BiDy$_{2}$K$_{3}$Te$_{6}$ (No. 12) by r²SCAN+rVV10 → volume of the conventional unit cell (24 atoms) 848.2 Å³
CMgN$_{5}$Na (No. 11) by r²SCAN → volume of the unit cell 192.3 Å³, number of formula units Z 2
Mo$_{3}$Sb$_{2}$ (No. 166) by GGA-PBE → volume of the conventional unit cell (hexagonal axes) 592.8 Å³, number of formula units Z 6
NiP$_{2}$Ru (No. 31) by r²SCAN → unit cell volume 105.0 Å³, number of formula units Z 2
CdHgS$_{4}$Zn$_{2}$ (No. 160) by r²SCAN → conventional cell volume (hexagonal axes, 24 atoms) 540.2 Å³
Fe$_{2}$OSb (No. 74) by GGA-PBEsol → unit cell volume (Z = 4) 244.9 Å³
C$_{2}$CdO$_{6}$Rb$_{2}$ (No. 166) by r²SCAN → cell volume (hexagonal axes) 471.6 Å³, number of formula units Z 3
Ge$_{2}$Mn$_{2}$Rh (No. 187) by r²SCAN → volume of the unit cell (Z = 1) 81.35 Å³, volume per atom 16.27 Å³
AgCrCu$_{2}$O$_{4}$ (No. 15) by PBE+U → volume of the conventional unit cell (Z = 4) 413.8 Å³
Hf$_{2}$S$_{3}$Ti (No. 190) by HSE → unit cell volume 195.6 Å³, number of atoms in the cell 12, volume per atom 16.30 Å³
Se2Te (C2) by BLYP+D3 → unit cell volume (6 atoms) 184.8 Å³
BSCCO-2212 (Bi$_{2}$CaCu$_{2}$O$_{8}$Sr$_{2}$) (No. 37) by r²SCAN+rVV10 → unit cell volume (Z = 4) 897.0 Å³, volume per atom 14.95 Å³
NbO$_{5}$Ta (No. 26) by PET-OMat-S (machine-learned potential) → cell volume 255.2 Å³, number of atoms in the cell 14
C$_{7}$Sc$_{6}$Ti$_{3}$ (No. 162) by r²SCAN → unit cell volume (Z = 1) 215.4 Å³, volume per atom 13.46 Å³
Ca$_{3}$Ga$_{8}$ (No. 71) by r²SCAN → cell volume V (Z = 2) 467.1 Å³, volume per atom 21.23 Å³
FeGa (No. 221) by GGA-PBEsol → cell volume 23.25 Å³, number of atoms in the cell 2
Heusler Co$_{2}$GaMn by DFT-LDA → unit cell volume (16 atoms) 173.1 Å³
anti-CdI2-type Ti2O (P-3m1) by DFT-LDA → cell volume V (Z = 1) 34.69 Å³
MoNa$_{4}$O$_{8}$W (No. 216) by PET-MAD-S 1.6 (machine-learned potential) → volume of the conventional unit cell 743.8 Å³, number of atoms in the cell 56
CrLaRuSi$_{2}$ (No. 119) by PET-OMat-S (machine-learned potential) → conventional cell volume 179.4 Å³, number of formula units Z 2
CrLiSSe (No. 8) by GGA-PBEsol → unit cell volume 129.5 Å³, number of formula units Z 2, volume per atom 16.19 Å³
Fe$_{2}$Ni$_{9}$Pb (No. 123) by MACE-MPA-0 (machine-learned potential) → volume of the conventional unit cell (Z = 1) 144.1 Å³, volume per atom 12.01 Å³
GaS$_{4}$SrTl (No. 125) by MACE-MPA-0 (machine-learned potential) → unit-cell volume 363.7 Å³, number of formula units Z 2
Ag$_{3}$C$_{3}$N$_{3}$STe$_{2}$ (No. 8) by HSE → conventional cell volume 668.7 Å³, number of atoms in the cell 24
BPd$_{5}$ (No. 139) by PET-OMAD-S (machine-learned potential) → volume of the unit cell (Z = 2) 163.9 Å³
CuPSn (No. 164) by r²SCAN+rVV10 → unit-cell volume 1201 Å³, number of formula units Z 22
Fe$_{2}$P$_{2}$U (No. 139) by r²SCAN (remark: doubtful) → cell volume (Z = 2) 142.6 Å³
Ni$_{5}$Zr (No. 12) by r²SCAN → unit cell volume (Z = 2) 144.9 Å³
PS$_{12}$Sb$_{7}$ (No. 6) by rev-vdW-DF2 → unit cell volume (Z = 1) 475.3 Å³
C$_{3}$Ga$_{2}$Ta$_{5}$ (No. 166) by PET-OMat-S (machine-learned potential) → volume of the conventional unit cell (hexagonal axes) 414.7 Å³, number of formula units Z 3, volume per atom 13.82 Å³
AlGa$_{2}$Ir$_{2}$La$_{2}$ (No. 8) by PET-OMAD-S (machine-learned potential) → unit-cell volume (14 atoms) 282.9 Å³
AuCdCuZn (No. 216) by r²SCAN → conventional cell volume (16 atoms) 249.2 Å³, volume per atom 15.58 Å³